PBEsol+DMFT run on rhombohedral Nb₂Ta₃Hf₂C₇ (R3̄m, no. 166), point defect Mn_Nb, 16.7% Mn finished: largest lasting magnetic moment of any d shell in the paramagnetic regime = 2.247 μB, largest instantaneous d-electron local moment = 2.741 μB